Calculated properties

Task: estimate the SevenNet-l3i5 (machine-learned potential) result for Zn2Ag3Cu3Ba8 in P1.
Answer: unit cell volume 562.6 Å³, number of formula units Z 1 and volume per atom 35.16 Å³

Task: estimate the PBE result for Sr4Co5As5 in Cmcm.
Answer: unit-cell volume 1138 Å³ and number of atoms in the cell 56

Task: estimate the r2SCAN result for BiCaBaAsO6 in R3.
Answer: unit cell volume (hexagonal axes) 415.0 Å³, number of atoms in the cell 30 and volume per atom 13.83 Å³

Q: What does AM05 give for HfBi2SnO6 in R3?
A: The volume of the unit cell (hexagonal axes) is 467.8 Å³, the number of atoms in the cell is 30 and the volume per atom is 15.59 Å³.

Task: estimate the r2SCAN+D3(BJ)-ATM result for TaCs3O4 in I-42m.
Answer: unit-cell volume (16 atoms) 436.1 Å³

Q: What does r2SCAN+rVV10 give for MgY2Se4 in Fd-3m?
A: The unit cell volume (Z = 8) is 1556 Å³.

Task: estimate the vdW-DF result for TaVW2 in Pmmm.
Answer: volume of the unit cell 65.61 Å³, number of atoms in the cell 4 and volume per atom 16.40 Å³

Task: estimate the vdW-DF2 result for Hg3CdSSeTe2 in Cm.
Answer: unit-cell volume 574.0 Å³ and number of formula units Z 2

Task: estimate the r2SCAN result for AlScY2N4 in P2/m.
Answer: unit cell volume 98.43 Å³ and number of atoms in the cell 8

Task: estimate the PBEsol result for TaAl in P4/mmm.
Answer: conventional cell volume 32.84 Å³, number of atoms in the cell 2 and volume per atom 16.42 Å³

Q: What does SCAN+rVV10 give for InHfMg2 in P4/mmm?
A: The cell volume (4 atoms) is 82.04 Å³ and the volume per atom is 20.51 Å³.

Q: What does r2SCANh give for BiTlO3 in R3c?
A: The volume of the conventional unit cell (hexagonal axes) is 464.1 Å³ and the number of atoms in the cell is 30.